YScRh2 (P4/mmm, tetragonal) by r²SCAN => energy of formation -0.93 eV/atom
CaAuBi (F-43m), holes by r²SCAN with spin–orbit coupling (remark: The undoped crystal's own electrons and holes change the coefficient by 10 μV/K or more up to 10²⁰ per cm³ at 300 K, up to 10²⁰ at 600 K and up to 10²⁰ at 900 K, and the second set's often at heavier doping and lower temperature too. Those values, of which some even have their sign reversed, hang on the overlap, and on giving electrons and holes the same relaxation time. r2SCAN can close a real gap. HSE06 gives these bands no gap) => highest power factor over relaxation time (300 K) 0.98 ×10¹⁰ W/(m K² s), highest power factor over relaxation time (600 K) 3.7 ×10¹⁰ W/(m K² s), highest power factor over relaxation time (900 K) 6.3 ×10¹⁰ W/(m K² s)
VGeO4 (I41md, tetragonal) by PBEsol+DMFT => largest lasting moment of a d shell in the paramagnet 1.011 μB, largest instantaneous moment of a d shell 1.548 μB
Ba4AgBi (C2/c, monoclinic) by r²SCAN => mean Bader basin volume (Ba) 43.1 Å³, mean Bader basin volume (Ag) 49.1 Å³, mean Bader basin volume (Bi) 64.4 Å³